Cl2CrO2V (Pmm2); r2SCAN+U+rVV10; in-plane hole effective mass 4.2 m_0; hole DOS mass mdh 9.8 m_0; NV (300 K) 7.7e+20 cm⁻³; valence-band separation Ev1 − Ev2 within the VBM spin channel 0.00 eV; E_VBM − E_VBM(opposite spin) 0.05 eV